{"compound": "CsBiF4", "space_group": "P4/mmm, no. 123", "method": "HSE06", "unit-cell volume (6 atoms) [Å³]": 114.0}
{"compound": "Cu2Ag2TiTe4", "space_group": "C2, no. 5", "method": "PBEsol", "unit cell volume (Z = 2) [Å³]": 454.3}
{"compound": "ordered Cd0.25Zn0.75S", "space_group": "P-43m, no. 215", "method": "PBEsol", "volume of the conventional unit cell (8 atoms) [Å³]": 164.5}
{"compound": "AlIn3PAs3", "space_group": "Cm, no. 8", "method": "PBEsol", "volume of the conventional unit cell [Å³]": 334.0, "number of formula units Z": 2}
{"compound": "PtAuAg2", "space_group": "P-6m2, no. 187", "method": "PBEsol", "unit cell volume (Z = 1) [Å³]": 64.71}
{"compound": "CrPt4Ni3", "space_group": "I4/mmm, no. 139", "method": "PBEsol", "volume of the conventional unit cell [Å³]": 207.5, "number of atoms in the cell": 16}
{"compound": "Ca2LaInSi", "space_group": "I4mm, no. 107", "method": "PET-MAD-S 1.6 (machine-learned potential)", "unit cell volume (Z = 2) [Å³]": 288.0}
{"compound": "Cd2ZnS2Se", "space_group": "Cmc2_1, no. 36", "method": "r2SCAN", "unit cell volume (24 atoms) [Å³]": 586.0}
{"compound": "Ca2AuPd", "space_group": "P4/mmm, no. 123", "method": "LDA", "volume of the conventional unit cell (4 atoms) [Å³]": 83.05, "volume per atom [Å³]": 20.76}
{"compound": "PbMnCO4", "space_group": "Pnma, no. 62", "method": "PBE+U", "cell volume V [Å³]": 405.7, "number of formula units Z": 4, "volume per atom [Å³]": 14.49}
{"compound": "1T-NbSe2", "space_group": "P-3m1", "method": "optB88-vdW", "unit cell volume [Å³]": 67.94, "number of formula units Z": 1}
{"compound": "ordered Mg0.4Cd0.6Se0.6Te0.4", "space_group": "R3m, no. 160", "method": "HSE06", "unit-cell volume (hexagonal axes, 30 atoms) [Å³]": 915.1, "volume per atom [Å³]": 30.50}
{"compound": "WTi2SiC4", "space_group": "P3m1, no. 156", "method": "r2SCAN+rVV10", "volume of the unit cell [Å³]": 98.15, "number of formula units Z": 1}
{"compound": "Rb2PdCd2Cl8", "space_group": "C2/m, no. 12", "method": "PET-OMat-S (machine-learned potential)", "volume of the conventional unit cell [Å³]": 758.6, "number of formula units Z": 2}
{"compound": "ZrNb2Mo2", "space_group": "Cmcm, no. 63", "method": "PET-MAD-S 1.6 (machine-learned potential)", "conventional cell volume [Å³]": 361.3, "number of formula units Z": 4}
{"compound": "CsCeZnTe3", "space_group": "Cmcm, no. 63", "method": "r2SCAN+rVV10", "cell volume V (24 atoms) [Å³]": 902.2, "volume per atom [Å³]": 37.59}
{"compound": "low-temperature LaIr2Si2", "method": "r2SCAN", "cell volume [Å³]": 176.5, "number of atoms in the cell": 10}
{"compound": "AgCd2AlS4", "space_group": "I-42m, no. 121", "method": "HSE06", "cell volume V (16 atoms) [Å³]": 374.7}
{"compound": "InBPSb", "space_group": "P3m1", "method": "PET-OMat-S+D3(BJ) (machine-learned potential)", "unit cell volume [Å³]": 86.22, "number of formula units Z": 1}
{"compound": "Zr2PTe2", "space_group": "P-3m1", "method": "optB86b-vdW", "volume of the conventional unit cell (5 atoms) [Å³]": 126.0}
{"compound": "ordered In0.4Ga0.4Al0.2N", "space_group": "R3m, no. 160", "method": "PBEsol", "unit cell volume (hexagonal axes, 30 atoms) [Å³]": 383.6}
{"compound": "InGeSe3", "space_group": "P-31m", "method": "r2SCAN", "conventional cell volume (Z = 2) [Å³]": 269.1}
{"compound": "ZrMn4Al8", "space_group": "I4/mmm, no. 139", "method": "PBE", "cell volume V [Å³]": 370.4, "number of atoms in the cell": 26}
{"compound": "La3InAl2", "space_group": "P-3m1, no. 164", "method": "r2SCAN", "unit cell volume (12 atoms) [Å³]": 346.6, "volume per atom [Å³]": 28.88}